## GaPSe2S2 (space group P222)
derived from DFT (r²SCAN) results
band gap of the r2SCAN run from which G0W0 starts: 2.09 eV